Computed values

1. CuBe2GaSe4 [I-4], temperature: 300: r²SCAN LTC in the direction of easiest heat flow at 300 K from the phonon Boltzmann equation at the r2SCAN level 14.62 W/(m·K), r2SCAN-BTE orientationally averaged lattice thermal conductivity at 300 K in the isotopically pure limit 14.92 W/(m·K), four-phonon (4ph) share of scattering among the phonons responsible for heat transport at 300 K from the Peierls–Boltzmann equation in r2SCAN 7.9 %, MFP below which phonons contribute 50% of κ<sub>lat</sub> at 300 K (r²SCAN, BTE) 254.3 nm, r2SCAN phonon thermal conductivity in the a direction at 300 K from Boltzmann transport theory 14.62 W/(m·K), κ<sub>ph</sub>(300 K) parallel to b from the Peierls–Boltzmann equation at the r²SCAN level 14.62 W/(m·K)
2. PdF2 [Pa-3], temperature: 300: r²SCAN (remark: without scattering by spins) LTC in the direction of easiest heat flow at 300 K from the phonon Boltzmann equation at the r2SCAN level 10.55 W/(m·K), r2SCAN-BTE orientationally averaged lattice thermal conductivity at 300 K in the isotopically pure limit 10.78 W/(m·K), r2SCAN phonon thermal conductivity in the a direction at 300 K from Boltzmann transport theory 10.55 W/(m·K), κ<sub>ph</sub>(300 K) parallel to b from the Peierls–Boltzmann equation at the r²SCAN level 10.55 W/(m·K), c-axis lattice thermal conductivity at 300 K from the Boltzmann transport equation with r2SCAN 10.55 W/(m·K)